## Ca4TiN4 (space group P-1, #2)
r2SCAN results
first-order pressure coefficient of the electronic gap: 23.9 meV/GPa
calculated volumetric deformation potential of the energy gap: -2.28 eV
calculated hydrostatic deformation potential of the lowest direct gap (dE/d ln V): -2.87 eV
inverse volume compressibility: 95.4 GPa